Computed values

DFT-r2SCAN predicts that Ru₂AuGa₃ [P4/mmm] has a states at Fermi level with spin-orbit coupling of 0.26 per eV per atom.
DFT-r2SCAN gives LaGaSn₂ [P4/mmm] a states at Fermi level with spin-orbit coupling of 0.34 per eV per atom.
DFT-r2SCAN predicts that CrNi₂Ir [I4̄m2] has a states at Fermi level with spin-orbit coupling of 0.82 per eV per atom and a cohesive energy with spin-orbit coupling of 4.84 eV/atom.
DFT-r2SCAN gives CaHf₂Ir₂ [I4/mmm] a states at Fermi level with spin-orbit coupling of 0.59 per eV per atom and a cohesive energy with spin-orbit coupling of 6.22 eV/atom.